Computed values

Crystal	Theory	Remark	Result
film of ZrNi2Si2 on c-BN (001)	r²SCAN with HSE06 band edges	this method failed its lab check	n-SBH 2.81 eV; p-SBH 2.98 eV
film of ScRh3 on 3C-SiC (100)	r²SCAN with HSE06 band edges	this method failed its lab check	n-SBH 0.40 eV; p-SBH 1.82 eV
In (101)/lithiophosphate-type Li3PO4 (110)	r²SCAN+rVV10 with HSE06 band edges	-	n-SBH 4.18 eV
β-Ta2N (10-10) on orthorhombic Ca2Ga2O5 (010)	r²SCAN+rVV10 with HSE06 band edges	this method failed a lab check: a barrier's change between two metals on one substrate	n-SBH 0.35 eV; p-SBH 3.65 eV